DFT results

## Hf2Ge (hafnium germanide) (I4/mcm), +1.2% biaxial strain in the (001) plane
BLYP results
volume per atom: 20.5 Å³ per atom

## Ca-La-In compound CaLaIn4 (P63/mmc)
r2SCAN results
modulus of rigidity: 28 GPa
elastic modulus: 69 GPa